Compound  Symmetry  Method  Remark  Result
WCl4  C2/m  r²SCAN  -  unit cell volume 495.6 Å³; number of formula units Z 4
AgCuBr<sub>6</sub>  P312  AM05+U  doubtful: it relaxed to a cell whose proportions differ from the given one's by over 8%  unit cell volume 195.6 Å³; number of atoms in the cell 8